Simulation summary

CsVS3, (100) film, about 10 Å thick (on the ordered crystal's own axes), with O for the outermost S / MS1 / ionization potential: 3.81 eV
Cd5S2Se3 (space group I-4m2), (100) surface, 6.3 Å film / r2SCAN meta-GGA / surface ionization energy: 5.90 eV
CsBeAsO₄ (space group Pna2₁, orthorhombic), (1 0 0) surface, outermost layer half a layer of Cs₂O₂, subsurface BeAs, 2 O, O, O, 2 O, BeAs and Cs₂O₂, from the bulk band edges / HSE06 hybrid DFT / surface ionization energy: 6.70 eV
CuAu-I-type GaSb₀.₅As₀.₅, (1 1 2) surface / r2SCAN+rVV10 / surface ionization energy: 4.86 eV
SrSnS₃ (space group Pnma, orthorhombic), (0 0 1) surface / r2SCAN+rVV10 / surface ionization energy: 6.60 eV
K₃O(NO₂) (space group I4cm, tetragonal), (1 1 0) surface, outermost layer O, subsurface K₂O₂N₂, from the bulk band edges / HSE06 hybrid DFT / surface ionization energy: 3.36 eV
yttrium oxytungstate (space group P2/c, monoclinic), (0 1 3) surface, outermost layer half a layer of O, subsurface O, from the bulk band edges / r2SCAN meta-GGA / surface ionization energy: 7.05 eV
LaCuW2O8 (space group P-1), (100) surface, ending in O over O and LaO, from the bulk band edges / r2SCAN meta-GGA / surface ionization energy: 4.73 eV
AgGaGeSe4 (space group I-4), (110) surface, ending in half a plane of Se over Ge, from the bulk band edges / HSE06 hybrid DFT / surface ionization energy: 6.34 eV
LaTl₅S₄ (space group C2/m, monoclinic), (1 0 0) surface, 16.6 Å film / HISS / surface ionization energy: 5.31 eV
double perovskite Mn₂CrSbO₆, (1 0 1) surface, outermost layer O, subsurface O and O, from the bulk band edges / r2SCAN+U / surface ionization energy: 6.03 eV
BaSrHf2O6 (space group I-42m), (001) surface, ending in BaSrO2 over Hf2O4, from the bulk band edges / r2SCAN meta-GGA / surface ionization energy: 4.16 eV
cesium nickel bromide (space group P6₃/mmc, hexagonal), (112̄0) surface, outermost layer half a layer of CsNiBr, subsurface Br, from the bulk band edges / r2SCAN+U+rVV10 / surface ionization energy: 5.87 eV
ordered Rb₀.₅K₀.₅BiO₂ (space group C2, monoclinic), (1 0 0) surface, 13.1 Å film / HSE06 hybrid DFT / surface ionization energy: 5.54 eV
Ca₂MnTaO₆ (space group P2₁/m, monoclinic), (1 2 1̄) surface, outermost layer half a layer of O, subsurface half a layer of O and 2 O, from the bulk band edges / r2SCAN+U / surface ionization energy: 6.03 eV
Sr4CaTe5 (space group I4/mmm), (112) surface, ending in SrTe over SrTe and CaTe, from the bulk band edges / r2SCAN+rVV10 / surface ionization energy: 4.68 eV
Pt₃NiO₈, neutral Ni-on-Pt antisite in a sheet, 36-atom cell / BEEF-vdW / ionization potential: 7.53 eV
RbEr2Cu3S5 (space group Cmcm), (001) surface, ending in S over Er, from the bulk band edges / HSE06 hybrid DFT (remark: 4f levels left out) / surface ionization energy: 4.89 eV
RbIn3S5 (space group P2/m), (001) surface, ending in half a plane of Rb over S, from the bulk band edges / HSE06 hybrid DFT / surface ionization energy: 5.67 eV
Ag₂HgTeBr₂ (space group Cmc2₁, orthorhombic), (3 1 0) surface / r2SCAN meta-GGA / surface ionization energy: 5.95 eV
ordered MoSe₀.₅S₁.₅ (space group P6̄m2, hexagonal), (0001) surface, outermost layer S, subsurface Mo, S and Se, from the bulk band edges / HSE06 hybrid DFT / surface ionization energy: 5.65 eV
In2GaNSb2 (space group P3m1), (11-20) surface, 4.1 Å film / r2SCAN+D3(BJ)+SOC / surface ionization energy: 5.22 eV
CuCo(PO₄)₂ (space group P2₁/m, monoclinic), (0 1 0) surface, outermost layer O, subsurface O and CuCoP₂O₄, from the bulk band edges / r2SCAN meta-GGA / surface ionization energy: 8.12 eV
CaSb2O4 (space group C2/m), (401) surface, ending in Sb (out of CaSb) over O (out of SbO2), O, SbO (out of SbO2), Ca (out of CaSb) and O, from the bulk band edges / HSE06 hybrid DFT / surface ionization energy: 5.41 eV